Simulation summary

At the DFT (PBEsol) level, MoZrGe₂Sb₂ [P4mm] (remark: doubtful) shows a Drude ħω_p (c-axis component) of 2.417 eV and an out-of-plane (c-axis) ρλ product of 35.78 10⁻¹⁶ Ω m².